With r2SCAN meta-GGA, we obtain for the Ti-Ru-Zn compound TiRuZn (I4mm) a bulk modulus divided by modulus of rigidity of 1.92, a v_l of 5.99 km s⁻¹, a transverse sound velocity of 3.32 km s⁻¹, a v_m of 3.70 km s⁻¹, a Debye characteristic temperature of 453 K and a minimum lattice thermal conductivity κ_min of 1.2 W/m-K. With r2SCAN meta-GGA, we obtain for the Pd-Au-Ga compound Pd5Au2Ga (I4/mmm) (remark: metallic, and in good metals electrons carry most of the heat) a bulk modulus divided by modulus of rigidity of 4.65, a v_l of 4.06 km s⁻¹, a transverse sound velocity of 1.66 km s⁻¹, a v_m of 1.88 km s⁻¹, a Debye characteristic temperature of 225 K and a minimum lattice thermal conductivity κ_min of 0.66 W/m-K.